Calculated properties

Compound, Space group, System, Theory, Remark, Formation enthalpy [eV atom⁻¹], lab value
CuTi40C10N25, C2/m, ISPIN = 1, r²SCAN, -, -1.57, -
MnSn2F6 (manganese tin fluoride), P-3m1, -, r²SCAN+U+rVV10, -, -2.52, -
CaEuH2I2, P4mm, -, r²SCAN+rVV10, -, -1.32, -
C5H7NO5S, P21/c, -, r²SCAN+rVV10, -, -0.63, -
CuAl2PN4, I-4, -, r²SCAN, -, -0.94, -
Cd4SiSe6, Cc, -, HSE06, -, -0.69, -
Ca4Ga3Si (calcium gallium silicide), Pmm2, -, r²SCAN, -, -0.56, -
Pd2Cu3In3, P-62m, -, AM05, doubtful: it includes the strain energy of another functional's geometry, -0.16, -
CaIr2SiGe, P4/nmm, -, GGA-PBEsol, -, -0.78, -
NaCuCdF6 (sodium copper cadmium fluoride), P-31c, -, r²SCAN, -, -2.25, -
Cs3Sc2USe6, C2/m, -, r²SCAN+rVV10, -, -1.77, -
Tm3NiAl3Si2 (thulium nickel aluminum silicide), P-62m, -, r²SCAN, -, -0.79, -
wurtzite AlN, P63mc, -, LDA, -, -1.70, "formation enthalpy = -318 kJ/mol (hexagonal, 298.15 K)"
ordered ScSbS0.5Te2.5, -, sheet, GGA-PBEsol, -, -0.72, -
Pu2Ru2CP2, C2/m, -, r²SCAN, -, -0.91, -
ordered LaAs0.8P0.2, R-3m, -, GGA-PBEsol, -, -1.54, -
Y3ScMg2, P4/mmm, -, r²SCAN, -, -0.05, -
tantalum oxyphosphate (TaO(PO4)), Pnma, -, r²SCAN, -, -2.80, -
intermetallic HfMn6Sn6, P6/mmm, -, r²SCAN, -, -0.10, -
intermetallic YCuMg5, P4/mmm, -, r²SCAN-L, -, -0.05, -
Sr2CdMoO6 (strontium cadmium molybdenum oxide), I4/m, -, r²SCAN+D3(BJ), -, -2.54, -
In6Si5, R-3c, -, r²SCAN, -, 0.23, -
zirconium nitride iodide (ZrNI), R-3m, -, r²SCAN+rVV10, -, -1.65, -
Sn2WSe4Te2, P3m1, -, r²SCAN+rVV10, -, -0.11, -
intermetallic CaYAgSn, F-43m, -, r²SCAN, -, -0.59, -
Pd9SnBi2, P4/mmm, -, r²SCAN, -, -0.31, -
RbKCaCl4, I4mm, -, r²SCAN+rVV10, -, -2.50, -
Ga2PAs, P21/m, -, HSE06, -, -0.32, -
CrMoN2 (chromium molybdenum nitride), R3m, -, r²SCAN, -, -0.63, -
NaTiNbSe4 (sodium titanium niobium selenide), Cm, -, r²SCAN, -, -1.21, -
intermetallic Y3PtGa3Sn2, P-62m, -, r²SCAN, -, -0.80, -
MgGaS2Cl, P-3m1, -, r²SCAN+rVV10, -, -1.42, -